| compound | symmetry | theory | remark | ΔH_mix relative to LaSb (Fm-3m) and LaAs (Fm-3m) [meV/atom] |
|---|---|---|---|---|
| La4SbAs3 | Pm-3m | LDA (VWN) | doubtful: it includes the strain energy of another functional's geometry | 37.39 |